tetragonal Ta3Mo2Rh (P4/mmm)
functional: r²SCAN
incompressibility: 244 GPa

V5O12 (P1)
functional: r2SCAN+U
incompressibility: 88 GPa

orthorhombic ZnP (Pbca)
functional: r²SCAN
incompressibility: 86 GPa

triclinic C11H9ClN2 (P-1)
functional: r2SCAN+rVV10
incompressibility: 12 GPa

cubic Fe5Co3 (Im-3m)
functional: r²SCAN
incompressibility: 206 GPa

monoclinic CuNi(SO4)2 (P2_1/c)
functional: r2SCAN+U
incompressibility: 77 GPa

trigonal LiSrAlF6 (P-31c)
functional: PBE+D3
incompressibility: 62 GPa

monoclinic Zr5Ir (C2/m)
functional: r²SCAN
incompressibility: 106 GPa